[r2SCAN+rVV10] FrLa2AgS4 (Cmcm): unit cell volume (Z = 4) = 912.6 Å³
[GGA-PBE] Y2Mo4O15 (P21/c): unit cell volume = 702.7 Å³, number of atoms in the cell = 42, volume per atom = 16.73 Å³
[rev-vdW-DF2] WMo3S7Te (Pm): unit cell volume = 226.4 Å³, number of formula units Z = 1
[SevenNet-0 (machine-learned potential)] Y3Ni2AuAl3 (P-62m): unit cell volume (9 atoms) = 172.6 Å³, volume per atom = 19.18 Å³
[PET-MAD-S 1.6+D3(BJ) (machine-learned potential)] CaTiO2S (P4/mmm): unit cell volume (5 atoms) = 72.31 Å³
[PW91] Zr4PtZn (C2/m): unit cell volume (12 atoms) = 242.5 Å³
[r2SCAN meta-GGA] LuMg4Al3Cr4S16 (P2/m): unit cell volume = 542.4 Å³, number of atoms in the cell = 28
[r2SCAN+D3(BJ)] BeS (P63/mmc): unit cell volume (4 atoms) = 48.58 Å³
[r2SCAN meta-GGA] Sc3PSe2 (C2/c): unit cell volume (Z = 4) = 478.6 Å³
[GGA-PBEsol] MnFeCo6 (Pmmm) (remark: doubtful): unit cell volume (8 atoms) = 82.82 Å³, volume per atom = 10.35 Å³
[PET-OMAD-S (machine-learned potential)] Mg2STe (R-3m): unit cell volume (hexagonal axes) = 512.5 Å³, number of atoms in the cell = 24
[PET-OMAD-S (machine-learned potential)] LiPtGa2 (Fm-3m): unit cell volume = 225.3 Å³, number of formula units Z = 4
[PET-OMat-S (machine-learned potential)] TiTaRu2 (P4/mmm): unit cell volume (4 atoms) = 61.06 Å³
[PET-OMAD-S (machine-learned potential)] Ta5As4 (I4/m): unit cell volume (Z = 2) = 326.0 Å³, volume per atom = 18.11 Å³
[GGA-PBEsol] MnCuCd2 (P4/mmm): unit cell volume = 63.59 Å³, number of formula units Z = 1
[r2SCAN meta-GGA] NbV3Pd8 (C2/m): unit cell volume = 347.8 Å³, number of atoms in the cell = 24